Simulation summary

| Compound | Symmetry | Theory | Result |
|---|---|---|---|
| InGaAlAs$_{3}$ | Pmm2, No. 25 | PBEsol | lowest optical phonon at the zone centre (negative if imaginary) 44.47 cm⁻¹; mean lattice thermal conductivity at 300 K 15.56 W/(m K); mean lattice thermal conductivity at 300 K with a single isotope of each element 15.62 W/(m K) |
| Sr3Cu2Ge4 | C2/m | r2SCAN | bulk modulus 58 GPa |
| FrK$_{3}$Te$_{2}$ | Pmc2$_{1}$, No. 26 | r2SCAN+rVV10 | electrons per atom (filled shells, K 3p) 6.0; band centre from the valence band top (filled shells, K 3p) -13.73 eV; electrons per atom (filled shells, Te 5s) 1.8; band centre from the valence band top (filled shells, Te 5s) -8.95 eV; electrons per atom (filled shells, Te 5p) 5.3; band centre from the valence band top (filled shells, Te 5p) -0.40 eV |
| BaSn$_{3}$ | P6$_{3}$/mmc, No. 194 | r2SCAN | shear modulus 16 GPa; Young's modulus 41 GPa |